compound & symmetry & functional & remark & magnetic moment per formula unit [μB] \\
\hline
La₂CeO₅ & No. 166 & r2SCAN & - & 0.00 \\
cadmium bromide (CdBr₂) & No. 58 & r2SCAN+rVV10 & - & 0.00 \\
GaBS2 & P63mc & r2SCAN+rVV10 & - & 0.00 \\
YNiGa₂ & No. 63 & r2SCAN & - & 0.00 \\
pyrite-type rhodium diselenide & No. 205 & r2SCAN+rVV10 & - & 0.00 \\
Sr5Ta4O15 & P-3c1 & HSE06 & - & 0.00 \\
ZrTiN & No. 31 & r2SCAN & - & 0.00 \\
Tl2CeNpO6 & Fm-3m & r2SCAN+U & - & 0.00 \\
Nd₃Re₂B₁₀ & No. 10 & PBE & 4f moments left out & 0.00 \\
Zr2FeB2 & P4/mbm & MS2 & - & 0.00 \\
Rb2CoO3 & Cmce & r2SCAN+U & - & 0.00 \\
BaSrTc₂O₆ & No. 123 & HSE06 & - & 0.00 \\
matlockite-type strontium fluorobromide & - & r2SCAN+rVV10 & - & 0.00 \\
Er₂GaTe & No. 12 & r2SCAN & 4f moments left out & 0.00 \\
MnTiMoCo & No. 99 & r2SCAN & doubtful; another spin order may be lower & 2.81 \\
PtBeSi & No. 216 & r2SCAN & - & 0.00 \\